Simulation summary

Si2ON2 (Cmc21), interstitial O, in the growth that favours it most | r²SCAN with HSE06 band edges (remark: further charges may be stable) | ΔE_f(q = 0) with the Fermi energy at the VBM: 5.12 eV | ΔE_f(q = -1) with the Fermi energy at the VBM: 8.20 eV | ΔE_f(q = -2) with the Fermi energy at the VBM: 11.09 eV
ordered Mg0.5Hg0.5SiP2 (I-4), silicon vacancy (V_Si), 2d position, fractional coordinates 0, 0.5, 0.75, optimal growth conditions for forming this defect | r²SCAN with HSE06 band edges (remark: further charges may be stable) | ΔE_f(q = -2) with the Fermi energy at the VBM: 5.86 eV | ΔE_f(q = -3) with the Fermi energy at the VBM: 8.04 eV | ΔE_f(q = -4) with the Fermi energy at the VBM: 10.00 eV
Ba2OTe (P4/nmm), Te vacancy, in the growth that favours it most | r²SCAN+rVV10 with HSE06 band edges | ΔE_f(q = +2) with the Fermi energy at the VBM: -3.57 eV | ΔE_f(q = +1) with the Fermi energy at the VBM: -2.12 eV | ΔE_f(q = 0) with the Fermi energy at the VBM: 0.35 eV
rutile O2Ti, erbium incorporated on the titanium sublattice (Er_Ti), at the allowed chemical potentials that minimize its formation energy | r²SCAN with HSE06 band edges (remark: further charges may be stable) | ΔE_f(q = -1) with the Fermi energy at the VBM: 3.00 eV